DFT results

Ca3Be6(B3O10)(BO3)2F [P63/m]
functional: r²SCAN
cell volume V: 538.8 Å³
number of atoms in the cell: 62
volume per atom: 8.690 Å³

RuCuTi2 [Fm-3m]
functional: HSE06
cell volume V (Z = 4): 229.1 Å³